DFT results

At the PBEsol+SOC level, tetragonal Fe2CoGe (space group No. 123) (-1% biaxial strain in the (100) plane) shows a density of states within about 0.2 eV of the Fermi level of 0.974 states/eV per atom, a largest spin moment on one atom of 2.351 μB and a largest orbital moment on one atom, in size of 0.057 μB. At the PET-MAD-S 1.6 (machine-learned potential) level, hexagonal YTlSSe (space group No. 187) (-1.2% uniaxial strain along [0001]) shows a lowest optical phonon at the zone centre (negative if imaginary) of 32.87 cm⁻¹.